{"compound": "Ir4Cd4AlB", "space_group": "C2/m", "method": "HSE", "volume of the unit cell (Z = 2) [Å³]": 330.0}
{"compound": "TiWSi₂", "space_group": "Imm2", "method": "PET-OMat-S (machine-learned potential)", "unit cell volume (8 atoms) [Å³]": 118.2}
{"compound": "W₂Ti₃N₆", "space_group": "I4̄m2", "method": "r²SCAN", "volume of the conventional unit cell [Å³]": 218.0, "number of atoms in the cell": 22}
{"compound": "VOF₃", "space_group": "Aem2", "method": "vdW-DF3-opt1", "volume of the unit cell [Å³]": 245.1, "number of formula units Z": 4, "volume per atom [Å³]": 12.25}